Computed values

At the PET-OMAD-S (machine-learned potential) level, NaLuTe2 (P3m1) (P3m1 order with 25% unlike pairs) shows a formation energy from the elements of -0.90 eV/atom. At the r2SCAN meta-GGA level, MgCdInBi (Pmmm) shows a min. optical phonon freq. at Γ (imag. as negative) of -44.51 cm⁻¹. According to r2SCAN meta-GGA, HfZr5Rh6 (No. 12) has an elastic stiffness constant C46 of 1.3 GPa. At the HISS level, a Sr2SbSnP(010) slab (No. 11) (film 17.6 angstroms in thickness) shows an E_vac − E_CBM of 3.35 eV. At the DFT (PBEsol) level, B2NP (No. 31) (remark: without LO-TO splitting) shows an ω_max(Γ) of 996 cm⁻¹. According to HISS, the As_S defect (next to 2 Al) in AcAlS3 (No. 12) (1 of 18 replaced) (remark: doubtful) has a computed widest gap in the density of states around EF of 1.647 eV. According to TASK, a sheet of Ca2SCl2 (R-3m) (1 layer) has an E_vac − E_CBM of 2.29 eV. At the r2SCAN with HSE06 band edges level, the C_N defect in Al3O3N (No. 166) (defect formation energy minimized over growth conditions) shows a defect formation energy with EF halfway between the VBM and CBM of 2.40 eV. At the r2SCAN+rVV10 level, CsGaThS4 (No. 11) shows a cell volume per atom of 27.7 Å³ per atom. According to r2SCAN+rVV10, rhombohedral Ti5Al2C3 (0001) deposited on rhombohedral Bi2Se3 (0001) (remark: this method failed a lab check: work of separation) has an ideal work of separation of 3.13 J/m². At the r2SCAN meta-GGA level, YCu2Au4 (No. 139) shows an unscreened plasma frequency of 5.00 eV, a root mean square (RMS) electron velocity on the Fermi surface of 6.14 ×10⁵ m/s, an electrical resistivity times electron MFP of 13.3 ×10⁻¹⁶ Ω m², a ħω_p,min of 4.83 eV, a largest principal plasma frequency of 5.08 eV and an electrical resistivity times electron mean free path (ρ·λ) for transport along the best axis of 13.0 ×10⁻¹⁶ Ω m². At the r2SCAN meta-GGA level, Sr2ZnAl3 (No. 25) shows a lightness (L*) of 74, a CIELAB a* of 13, a CIELAB b* of 7 and a metric chroma C*ab of 15. According to r2SCAN meta-GGA, HfMoC2 (No. 160) has a bulk modulus B0 of 294 GPa. At the r2SCAN+rVV10 level, cubic ZrO2 (110) deposited on foordite SnNb2O6 (100) shows an ideal work of separation of 1.07 J/m², a shortest distance across the interface of 2.05 Å and an interface dipole of -0.47 eV. According to HSE06 hybrid DFT, Mg4HgTe5 (No. 166) (under 2 GPa pressure) has an average DOS within approximately ±0.2 eV of the Fermi level of 0.109 states/eV per atom. According to r2SCAN with HSE06 band edges, the Si_B defect in BaGa(BO3)F2 (No. 176) (defect formation energy minimized over growth conditions) has a defect formation energy at the valence band maximum (q = +1) of -3.00 eV and a defect formation energy at the valence band maximum (q = -1) of 9.08 eV. According to r2SCAN+rVV10, Ra3InS4Cl (No. 140) has a computed spin-orbit-corrected direct band-gap energy of 3.32 eV. According to DD-RSH-CAM+SOC, YCuSnS3 (No. 11) ((001) in-plane biaxial strain of +3%) has a computed band-gap energy of 2.33 eV. At the r2SCAN+rVV10 level, Cr (110) on top of Y2O3 (110) (remark: this method failed a lab check: a work of adhesion's change between two substrates) shows an ideal work of separation of 1.39 J/m², a work of adhesion (limited to the metal's work of cohesion) of 1.39 J/m² and a contact angle (CA) of 124 deg. According to r2SCAN meta-GGA, ZnCN2 (No. 122) (remark: signs depend on the cell's orientation) has an electronic term of the EO tensor element r63 of 0.12 pm/V and an electronic term of the EO tensor element r41 of 0.08 pm/V. According to r2SCAN meta-GGA, HfPt8 (No. 139) (remark: metallic, and in good metals electrons carry most of the heat) has a K/μ of 2.98, a longitudinal sound velocity vL of 4.27 km/s, a transverse acoustic velocity of 2.06 km/s, a Debye-averaged speed of sound of 2.31 km/s, a θD of 275 K and a theoretical minimum κL of 0.75 W/m·K. According to the study of doping limits (r2SCAN, against HSE06's band edges), 2H-CuAlO2 (No. 194) has an n-type Fermi-level pinning position below the conduction band edge of 1.28 eV and an EF − EV at the p-type doping limit of -1.51 eV. According to DFT-LDA, CH3Br (No. 14) has a computed band-gap energy of 3.99 eV. At the r2SCAN meta-GGA level, ZnS (No. 160) shows a pressure coefficient of the band gap dE_g/dP of 58.7 meV/GPa, a computed dE_g/d ln V of -4.61 eV, a computed volume deformation potential of the minimum direct band gap of -4.61 eV and a bulk modulus (K) of 78.5 GPa. In experiments on ZnS (phase not stated), the pressure slope of the gap is 58 meV/GPa and the bulk modulus is 76.3 GPa. At the r2SCAN+U level, CaMn2SnO6 (No. 4) shows a bulk modulus B0 of 186 GPa. According to r2SCAN meta-GGA, GdYV2O8 (I-4m2) has an average electron effective mass of 1.20 m_0. At the r2SCAN meta-GGA level, the Pd_Rh defect (next to 4 Mg and 4 Y) in MgY2Rh3 (No. 164) (1 of 18 replaced) shows an average DOS within approximately ±0.4 eV of the Fermi level of 0.331 states/eV per atom. According to r2SCAN+rVV10, C8H14MgN4O8 (No. 14) has a NN O–H separation of 0.98 Å, a NN N–H separation of 1.03 Å, a NN C–H separation of 1.08 Å, a NN C–O separation of 1.27 Å, a NN C–N separation of 1.30 Å and a NN Mg–O separation of 2.04 Å. According to r2SCAN meta-GGA, Ca2Ni3 (No. 71) has a Ni 3d orbital occupancy per atom of 9.0 and a centre of gravity of the occupied Ni 3d states with respect to the Fermi energy of -1.61 eV. At the r2SCAN+rVV10 shifted to the HSE06 gap level, C16H12BClN2 (No. 4) shows a computed optical absorption onset relative to Eg of 0.40 eV, an energy at which direct absorption first reaches 10 per micrometre of 3.20 eV, a direct absorption coefficient at 589 nm of 0.00 per μm and a η_max of an ideal 0.5 μm thick solar cell (direct transitions only) of 5.4 %. At the r2SCAN+U level, SrFeNpO5 (No. 15) shows an average electron effective mass of 2.40 m_0. At the r2SCAN meta-GGA level, Sc4Ni18Si13 (No. 12) (NSP calculation) shows a formation energy from the elements of -0.67 eV/atom.